Within DFT-PBEsol, Mg2CdZnO4 (P4/mmm, tetragonal) is found to have a unit cell volume of 85.23 Å³ and a number of formula units Z of 1.
Within DFT (r2SCAN), MgTe (Fm-3m) is found to have a unit cell volume of 210.0 Å³ and a number of formula units Z of 4.
Pt3Cu2 (R-3m, rhombohedral) was studied in hybrid DFT (HSE06), where its unit cell volume (hexagonal axes, 15 atoms) equals 210.7 Å³ and its volume per atom equals 14.05 Å³.
Mg5Au (P4/mmm) was studied in hybrid DFT (HSE06), where its unit cell volume (Z = 1) equals 128.2 Å³.